Calculated properties

r2SCAN with HSE06 band edges predicts that a Bi3Ir/amorphous Al2O3 stack (remark: a learned potential made the glass; doubtful) has a hole Schottky barrier of 4.163 eV. r2SCAN with HSE06 band edges predicts that a crystalline Ti3AlN4/amorphous Al2O3 stack, interfacial oxygen 7 nm⁻² (remark: a learned potential made the glass; doubtful) has a hole Schottky barrier of 2.76 eV. r2SCAN with hybrid band edges predicts that amorphous Y0.7Nb0.3O1.8 on 4H-SiC (remark: a learned potential made the glass) has a valence band offset (VBO, hole barrier) of 2.484 eV. r2SCAN with HSE06 band edges predicts that a NbRu/amorphous HfO2 stack (remark: a learned potential made the glass; doubtful) has a hole Schottky barrier of 3.963 eV. r2SCAN with hybrid band edges gives a film of amorphous Si0.9Be0.1O1.9 on GaN (remark: a learned potential made the glass) a valence band offset (VBO, hole barrier) of 2.538 eV. r2SCAN with HSE06 band edges predicts that crystalline Ru3Zr on amorphous Al2O3 with 7 O/nm² between them (remark: a learned potential made the glass; doubtful) has a hole Schottky barrier of 3.869 eV. r2SCAN with HSE06 band edges gives largely disordered Y3Mo on amorphous HfSiO4 with 4.5 O/nm² between them (remark: a learned potential made the glass; doubtful) a hole Schottky barrier of 5.039 eV. r2SCAN with HSE06 band edges predicts that a crystalline V/amorphous ZrO2 stack, interfacial oxygen 7 nm⁻² (remark: a learned potential made the glass; doubtful) has a hole Schottky barrier of 4.231 eV. r2SCAN+rVV10 with HSE06 band edges predicts that P63/mmc Dy(0001) on R-3m Bi2Se3(0001) (remark: this method failed a lab check: a barrier's change between two metals on one substrate; 4f levels left out) has a hole Schottky barrier of 1.01 eV. r2SCAN with HSE06 band edges gives crystalline IrW on amorphous HfO2 with 4.5 O/nm² between them (remark: a learned potential made the glass; doubtful) a hole Schottky barrier of 3.137 eV. r2SCAN with HSE06 band edges predicts that a Ru3Nb/amorphous HfSiO4 stack (remark: a learned potential made the glass; doubtful) has a hole Schottky barrier of 4.255 eV. r2SCAN with hybrid band edges predicts that a film of amorphous Al0.9Si0.1O0.94N0.4 on GaN (remark: a learned potential made the glass) has a valence band offset (VBO, hole barrier) of 0.212 eV. r2SCAN with HSE06 band edges gives a largely disordered Zn/amorphous HfSiO4 stack, interfacial oxygen 7 nm⁻² (remark: a learned potential made the glass; doubtful) a hole Schottky barrier of 4.214 eV. r2SCAN with HSE06 band edges gives a crystalline Ta3WC4/amorphous HfSiO4 stack (remark: a learned potential made the glass; doubtful) a hole Schottky barrier of 4.276 eV. r2SCAN with HSE06 band edges gives Hf3Sb on amorphous Al2O3 (remark: a learned potential made the glass; doubtful) a hole Schottky barrier of 4.63 eV. r2SCAN with HSE06 band edges predicts that a Co3In/amorphous ZrO2 stack (remark: a learned potential made the glass; doubtful) has a hole Schottky barrier of 3.803 eV. r2SCAN with HSE06 band edges gives a GaZn/amorphous ZrO2 stack (remark: a learned potential made the glass; doubtful) a hole Schottky barrier of 4.00 eV. r2SCAN with HSE06 band edges predicts that a BiW/amorphous HfO2 stack (remark: a learned potential made the glass; doubtful) has a hole Schottky barrier of 3.678 eV. r2SCAN+rVV10 with HSE06 band edges predicts that a VTe2 contact to Bi2Se3 monolayer (remark: this method failed a lab check: a barrier's change between two contacts, against spectra) has a hole Schottky barrier of 1.367 eV. r2SCAN with HSE06 band edges gives largely disordered Lu3Nb on amorphous Al2O3 with 7 O/nm² between them (remark: a learned potential made the glass; doubtful) a hole Schottky barrier of 5.31 eV. r2SCAN with HSE06 band edges predicts that Ca in contact with InAlAs2(110) (remark: this method failed a lab check: a barrier's change between two contacts on one III–V crystal; this method failed a lab check: a barrier's change between two nitrides or other such compounds on Si or Ge) has a hole Schottky barrier of 1.34 eV. r2SCAN with hybrid band edges predicts that a film of amorphous Ti0.9Si0.1O2 on Si3Ge (remark: a learned potential made the glass; this method failed its lab check) has a valence band offset (VBO, hole barrier) of 3.626 eV. r2SCAN with HSE06 band edges gives a crystalline VW/amorphous Al2O3 stack (remark: a learned potential made the glass; doubtful) a hole Schottky barrier of 4.101 eV. r2SCAN with HSE06 band edges predicts that a Sn/amorphous HfO2 stack (remark: a learned potential made the glass; doubtful) has a hole Schottky barrier of 3.672 eV. r2SCAN with hybrid band edges gives a film of amorphous La2O3 on GaN(0001) (remark: a learned potential made the glass; this method failed its lab check) a valence band offset (VBO, hole barrier) of 0.28 eV and an IPE threshold of 4.86 eV. As measured, the interface of GaN with La2O3 has a valence band offset of 0.63 eV (GaN's edge is the higher, film, MBE La2O3, XPS). r2SCAN with hybrid band edges predicts that a film of amorphous Y0.6Si0.4O1.7 on GaN (remark: a learned potential made the glass) has a valence band offset (VBO, hole barrier) of 1.338 eV. r2SCAN with hybrid band edges gives a film of amorphous Ga0.6Zr0.4O1.7 on GaN (remark: a learned potential made the glass) a valence band offset (VBO, hole barrier) of 1.015 eV. r2SCAN with HSE06 band edges gives a crystalline WZr/amorphous ZrO2 stack, interfacial oxygen 7 nm⁻² (remark: a learned potential made the glass; doubtful) a hole Schottky barrier of 4.212 eV. r2SCAN with HSE06 band edges gives a largely disordered AlHf/amorphous ZrO2 stack (remark: a learned potential made the glass; doubtful) a hole Schottky barrier of 4.202 eV. r2SCAN with HSE06 band edges predicts that a crystalline Pt3Ti/amorphous ZrO2 stack (remark: a learned potential made the glass; doubtful) has a hole Schottky barrier of 3.45 eV. r2SCAN with HSE06 band edges predicts that NiPb on amorphous ZrO2 (remark: a learned potential made the glass; doubtful) has a hole Schottky barrier of 3.708 eV. r2SCAN with HSE06 band edges predicts that Ag3In on amorphous SiO2 (remark: a learned potential made the glass; doubtful) has a hole Schottky barrier of 5.428 eV.